Computed values

orthorhombic Cu3TaS2Te2 [Cmm2] by r2SCAN => volume of the unit cell 376.9 Å³, number of atoms in the cell 16, volume per atom 23.56 Å³
orthorhombic Mg2NiO4 [Cmmm] by BEEF-vdW => volume of the unit cell (14 atoms) 146.6 Å³
monoclinic CdAu3P6 [C2] by PBEsol => volume of the unit cell (20 atoms) 382.9 Å³, volume per atom 19.14 Å³
cubic Cs2RuI6 [Fm-3m] by PBEsol => volume of the unit cell (Z = 4) 1393 Å³